Formula	Space group	Theory	Birefringence Δn (λ = 193 nm, HSE06 bands)	n(193 nm, HSE06)
RbSnTe3	P-1	DFT-HSE06	0.357	1.62